Computed values

Calculations on MgPtSe2 (Immm) with r2SCAN+rVV10 yield a Pt-5d N(EF) per eV per Pt atom of 0.036 and a Se-4p N(EF) per eV per Se atom of 0.044. With r2SCAN+rVV10, we obtain for amorphous Zr50Nb30La20 oxide (remark: a learned potential made the glass) a vibrational specific heat (harmonic, T = 500 K) of 0.509 J/g·K and a vibrational specific heat (harmonic, T = 600 K) of 0.526 J/g·K.